First-principles data

hexagonal VB₂ was studied in PET-MAD-S 1.6 (machine-learned potential), where its unit cell volume (3 atoms) equals 23.16 Å³.